Computed values

| crystal | symmetry | case | theory | result |
|---|---|---|---|---|
| mercury germanide Hg8Ge | No. 139 | - | DFT-PBEsol | frequency of the lowest Γ-point optical mode (negative values denote imaginary frequencies) -39.29 1/cm |
| Heusler Co2MnGa | Fm-3m | Mn 2p core level, reference: ferromagnetic MnP, in space group 62 | DFT-r2SCAN | core-electron binding energy (CEBE) measured from the Fermi level 638.18 eV; XPS binding energy shift -0.52 eV; ΔBE (initial-state contribution) -0.94 eV; core-hole screening contribution to the binding energy shift 0.42 eV |